Calculated properties

BaSb (P-6m2, hexagonal) by r2SCAN → minimum optical phonon frequency ω_min at the Γ point (imaginary modes negative) 79.49 cm-1, linear CTE α_avg (300 K) 13.08 ×10⁻⁶ K⁻¹, linear thermal expansion coefficient perpendicular to the c axis at 300 K 12.03 ×10⁻⁶ K⁻¹, αc at 300 K 15.18 ×10⁻⁶ K⁻¹, average Grüneisen parameter at 300 K 1.139, constant-pressure heat capacity (Cp) at 300 K 49.78 J/(mol K)
LaO9V3 (C2221, orthorhombic) by r2SCAN → CV,m at 50 K 58 J/(mol K), CV,m at 100 K 121 J/(mol K), CV,m at 200 K 196 J/(mol K), CV,m at 298 K 237 J/(mol K), CV,m at 600 K 292 J/(mol K), CV,m at 1000 K 312 J/(mol K)
GaSbTi6 (Pm-3, cubic) by PBEsol+DMFT at 600 K with a fixed double counting → magnetic-ion share of the DMFT DOS at the gap edge where that share is smaller (0 if gapless or if a wide band sets the gap) 0.00 %, electronic heat capacity coefficient by DMFT 36.32 mJ/(mol K²)
CsMnS3 (P-1, triclinic) by r2SCAN+rVV10 → CV,m at 50 K 44.5 J/(mol K), CV,m at 100 K 75.5 J/(mol K), CV,m at 200 K 104.5 J/(mol K), CV,m at 298 K 114.5 J/(mol K), CV,m at 600 K 122.0 J/(mol K), CV,m at 1000 K 123.5 J/(mol K)
CoIrLa6Sn2 (C2/m, monoclinic) by r2SCAN → energy above the hull (EAH) 106 meV/atom, E_coh 4.78 eV atom⁻¹, DOS(EF) 0.62 per eV per atom, band value of the electronic specific heat coefficient 14.5 mJ/(mol K²), mass per unit volume 6.86 g cm⁻³, E_form (SOC) -0.582 eV atom⁻¹
Mn4PtZr5 (P4/mmm, tetragonal) by r2SCAN → energy above the hull (EAH) 138 meV/atom, E_coh 4.92 eV atom⁻¹, DOS(EF) 1.12 per eV per atom, band value of the electronic specific heat coefficient 26.3 mJ/(mol K²), mass per unit volume 7.69 g cm⁻³, E_form (SOC) -0.214 eV atom⁻¹
Mn2Pd5Pt5 (C2/m, monoclinic) by r2SCAN → energy above the hull (EAH) 16 meV/atom, E_coh 4.93 eV atom⁻¹, DOS(EF) 0.83 per eV per atom, band value of the electronic specific heat coefficient 23.5 mJ/(mol K²), mass per unit volume 14.97 g cm⁻³, E_form (SOC) -0.307 eV atom⁻¹
Co5Rh (Amm2) by r2SCAN → energy above the hull (EAH) 45 meV/atom, E_coh 4.81 eV atom⁻¹, DOS(EF) 0.75 per eV per atom, band value of the electronic specific heat coefficient 10.68 mJ/(mol K²), mass per unit volume 9.70 g cm⁻³
Nb2SSe2 (P21/m, monoclinic) by r2SCAN → energy above the hull (EAH) 38 meV/atom, E_coh 5.28 eV atom⁻¹, DOS(EF) 0.37 per eV per atom, band value of the electronic specific heat coefficient 4.40 mJ/(mol K²), mass per unit volume 6.28 g cm⁻³
Ba2H6Os (Fm-3m, cubic) by r2SCAN → CV,m at 50 K 43.2 J/(mol K), CV,m at 100 K 64.8 J/(mol K), CV,m at 200 K 89.1 J/(mol K), CV,m at 298 K 115.2 J/(mol K), CV,m at 600 K 167.4 J/(mol K), CV,m at 1000 K 197.1 J/(mol K)
C4HfTi3 (Pm-3m, cubic) by r2SCAN → equilibrium volume at 300 K 10.90 Å^3/atom, mass density at 300 K 7.05 g cm⁻³, B_static 252 GPa, volumetric elastic modulus at 0 K 247 GPa, volumetric elastic modulus at 300 K 244 GPa, heat capacity at constant pressure (T = 300 K) 144.8 J/(mol K)
CN2NbTi2 (I4mm, tetragonal), (110) slab, 4.3 Å film by PBEsol+DMFT → Sommerfeld constant 5.556 mJ/(mol K²)
Co2Pb5 (R-3m, rhombohedral) by PBEsol+DMFT → Sommerfeld constant 14.091 mJ/(mol K²)
amorphous Hf92Si8 oxide by r2SCAN+rVV10 (remark: a learned potential made the glass) → vibrational entropy S_vib at 300 K 2.39 k_B per atom, phonon zero-point energy 70.3 meV/atom
ClF6Pu2 (Immm, orthorhombic) by r2SCAN → energy above the hull (EAH) 6 meV/atom, E_coh 5.22 eV atom⁻¹, DOS(EF) 0.74 per eV per atom, band value of the electronic specific heat coefficient 15.66 mJ/(mol K²), mass per unit volume 7.70 g cm⁻³, E_form (SOC) -3.767 eV atom⁻¹
Cs2LiS4V (Fddd, orthorhombic) by r2SCAN+rVV10 → CV,m at 50 K 74.4 J/(mol K), CV,m at 100 K 116.8 J/(mol K), CV,m at 200 K 159.2 J/(mol K), CV,m at 298 K 177.6 J/(mol K), CV,m at 600 K 193.6 J/(mol K), CV,m at 1000 K 197.6 J/(mol K)
Dy3GaNiS7 (P63, hexagonal) by r2SCAN → CV,m at 50 K 74 J/(mol K), CV,m at 100 K 166 J/(mol K), CV,m at 200 K 248 J/(mol K), CV,m at 298 K 274 J/(mol K), CV,m at 600 K 293 J/(mol K), CV,m at 1000 K 296 J/(mol K)
CaCl4Cu (I4/mcm, tetragonal) by PBEsol+DMFT → Sommerfeld constant 9.384 mJ/(mol K²)
Pt2S6V (P-3m1, trigonal), at 8 GPa by PBEsol+DMFT → Sommerfeld constant 33.975 mJ/(mol K²)
CoSn2Ta6 (P-62m, hexagonal) by r2SCAN → energy above the hull (EAH) 104 meV/atom, E_coh 6.59 eV atom⁻¹, DOS(EF) 0.48 per eV per atom, band value of the electronic specific heat coefficient 10.26 mJ/(mol K²), mass per unit volume 14.2 g cm⁻³, E_form (SOC) -0.051 eV atom⁻¹
Ag3NaO2 (Ibam, orthorhombic) by r2SCAN, harmonic, at constant volume → isochoric heat capacity at 298 K from r2SCAN harmonic lattice dynamics 131.4 J/(mol K)
AlCuNb (Amm2, orthorhombic) by r2SCAN → energy above the hull (EAH) 35 meV/atom, E_coh 4.97 eV atom⁻¹, DOS(EF) 0.46 per eV per atom, band value of the electronic specific heat coefficient 3.27 mJ/(mol K²), mass per unit volume 6.98 g cm⁻³
Mg5STe4 (P3m1, trigonal) by r2SCAN+rVV10 → S_vib(50 K) 63 J/(mol K), S_vib(100 K) 143 J/(mol K), S_vib(200 K) 272 J/(mol K), S_vib(298 K) 361 J/(mol K), S_vib(600 K) 529 J/(mol K), S_vib(1000 K) 655 J/(mol K)
Y2ZrP3 (I4/mmm) by PET-OMAD-S (machine-learned potential) → minimum optical phonon frequency ω_min at the Γ point (imaginary modes negative) 95.12 cm-1, linear CTE α_avg (300 K) 11.93 ×10⁻⁶ K⁻¹, average Grüneisen parameter at 300 K 1.869, constant-pressure heat capacity (Cp) at 300 K 138.06 J/(mol K), entropy at 298.15 K 167.70 J/(mol K)